TaPu₂Ca₃N₆ (space group C2/m) by r2SCAN → Vzz(Ta) -5.29 ×10²¹ V/m², ηQ(Ta) 0.13, magnitude of the Ta quadrupole coupling constant 405 MHz, highest-frequency Ta NQR line 86.7 MHz